- TiAuAl [Immm]: DFT (PBEsol) heat of formation -0.52 eV atom⁻¹
- monoclinic silver chromium fluoride Ag$_{4}$CrF$_{7}$ [P2$_{1}$, No. 4]: r2SCAN meta-GGA heat of formation -1.82 eV atom⁻¹
- tetragonal francium sodium sulfide FrNaS [P4/nmm, No. 129]: r2SCAN+rVV10 heat of formation -1.27 eV atom⁻¹
- tetragonal ytterbium bismuth oxide Yb$_{4}$Bi$_{2}$O [I4/mmm, No. 139]: DFT (PBEsol) heat of formation -1.75 eV atom⁻¹